Compound  Space group  Theory  Result
HfMnIr2  P4/mmm  DFT-r2SCAN  density of states at the Fermi level with spin-orbit coupling 0.30 per eV per atom; atomization energy per atom with SOC 6.34 eV/atom
RuNiCoW  Pmmm, orthorhombic  DFT-r2SCAN  density of states at the Fermi level with spin-orbit coupling 0.51 per eV per atom; atomization energy per atom with SOC 5.70 eV/atom
Zn8Pt3Sr3  Immm, orthorhombic  DFT-r2SCAN  density of states at the Fermi level with spin-orbit coupling 0.41 per eV per atom
GaAuTi  P63/mmc, hexagonal  DFT-r2SCAN  density of states at the Fermi level with spin-orbit coupling 0.56 per eV per atom
Sn2GaIn4  R-3m, rhombohedral  DFT-r2SCAN  density of states at the Fermi level with spin-orbit coupling 0.46 per eV per atom
Sc4Ag3Au  P4/mmm  DFT-r2SCAN  density of states at the Fermi level with spin-orbit coupling 0.68 per eV per atom
Cu4BaTe3  Cmcm, orthorhombic  DFT-r2SCAN  density of states at the Fermi level with spin-orbit coupling 0.005 per eV per atom
MnRh6Ir  P4/mmm  DFT-r2SCAN  density of states at the Fermi level with spin-orbit coupling 0.98 per eV per atom; atomization energy per atom with SOC 5.27 eV/atom